Simulation summary

r2SCAN+rVV10 predicts that NiSi2S5 [C2/m] has a volume of the unit cell of 683.8 Å³, a number of atoms in the cell of 32 and a volume per atom of 21.37 Å³.
PET-OMAD-S+D3(BJ) (machine-learned potential) gives MgHgO2 [R-3m] a conventional cell volume (hexagonal axes) of 154.6 Å³ and a number of formula units Z of 3.
r²SCAN gives LiCa2Ge [Fm-3m] a cell volume (16 atoms) of 392.2 Å³ and a volume per atom of 24.51 Å³.
r²SCAN gives VZn3Ga3 [R-3m] a unit cell volume (hexagonal axes) of 326.4 Å³ and a number of formula units Z of 3.
LDA gives Y2InGaN4 [Amm2] a unit cell volume of 242.0 Å³, a number of formula units Z of 2 and a volume per atom of 15.13 Å³.
r²SCAN predicts that Pr(SO4)(OH) [P21/c] has a cell volume V (Z = 4) of 375.4 Å³ and a volume per atom of 11.73 Å³.
SevenNet-l3i5 (machine-learned potential) predicts that Fe2Co2N [P4/mmm] has a cell volume of 51.58 Å³, a number of atoms in the cell of 5 and a volume per atom of 10.32 Å³.
PBEsol predicts that rock-salt SrSe has a cell volume of 237.9 Å³, a number of formula units Z of 4 and a volume per atom of 29.73 Å³.
SevenNet-0 (machine-learned potential) gives Bi4SiSe8 [F-43m] a unit cell volume of 1637 Å³ and a number of atoms in the cell of 52.
PET-OMat-S (machine-learned potential) predicts that AgInSe2 [P4/nmm] has a cell volume of 186.2 Å³, a number of formula units Z of 2 and a volume per atom of 23.27 Å³.
PBEsol gives La2AlAs3 [P-6m2] a cell volume of 152.4 Å³ and a number of atoms in the cell of 6.
MS-PBEl predicts that full-Heusler TiFe2Ge [Fm-3m] has a volume of the conventional unit cell of 189.9 Å³ and a number of atoms in the cell of 16.